Calculated properties

At the r2SCAN level, Nd2ThC3 (neodymium thorium carbide) [#164] shows a cell volume of 114.0 Å³, a number of formula units Z of 1 and a volume per atom of 19.00 Å³. According to r2SCAN, PaUTe8 (protactinium uranium telluride) [#124] has a cell volume (20 atoms) of 735.4 Å³. According to PBE, RbCaCr4As4 (rubidium calcium chromium arsenide) [#123] has a cell volume (10 atoms) of 217.4 Å³. According to vdW-DF-cx+U, calcite-type ZnCO3 has a cell volume (hexagonal axes) of 263.7 Å³ and a number of formula units Z of 6. According to PBEsol, ZnSe (zinc selenide) [#160] has a cell volume (hexagonal axes, 36 atoms) of 804.4 Å³. At the r2SCAN level, Ni5Li11Ge4O17F3 [#2] shows a cell volume (Z = 1) of 338.8 Å³. At the rev-vdW-DF2 level, Si4C3Ge [#160] shows a cell volume (hexagonal axes) of 320.9 Å³ and a number of atoms in the cell of 24. At the PBEsol level, intermetallic PtPd2Tl [#123] shows a cell volume (4 atoms) of 64.96 Å³. According to PBEsol, Zn2Cd2SeTe3 [#160] has a cell volume (hexagonal axes) of 708.5 Å³ and a number of formula units Z of 3. According to PET-OMat-S+D3(BJ) (machine-learned potential), ordered Sn0.75Ge0.25O2 [#47] has a cell volume (12 atoms) of 141.0 Å³. According to r2SCAN+D3(BJ), MgLa2HfO6 (magnesium lanthanum hafnium oxide) [#148] has a cell volume (hexagonal axes) of 388.1 Å³, a number of atoms in the cell of 30 and a volume per atom of 12.94 Å³. According to LDA, IrBaSiO6 [#149] (remark: doubtful) has a cell volume of 120.1 Å³, a number of formula units Z of 1 and a volume per atom of 13.34 Å³.